Computed values

Crystal & Space group & Theory & Relative coherence contribution to the lattice thermal conductivity at room temperature (BTE, r2SCAN) [%] & κ$_{ph}$ anisotropy ratio (max/min, 300 K, r2SCAN-BTE) & κ$_{lat}$ along the lowest-conductivity axis (T = 300 K, BTE, r²SCAN) [W m-1 K-1] & Mean relative spectral width of the phonon modes at room temperature from Boltzmann transport theory at the r²SCAN level [%] & Isotropic average of the lattice thermal conductivity tensor at room temperature (Boltzmann transport, r2SCAN meta-GGA) [W m-1 K-1] \\
\hline
monoclinic Rb$_{2}$Mg$_{2}$S$_{3}$ & C2/m, No. 12 & Boltzmann equation in r²SCAN & 8.17 & 3.06 & 0.74 & 3.93 & 1.47 \\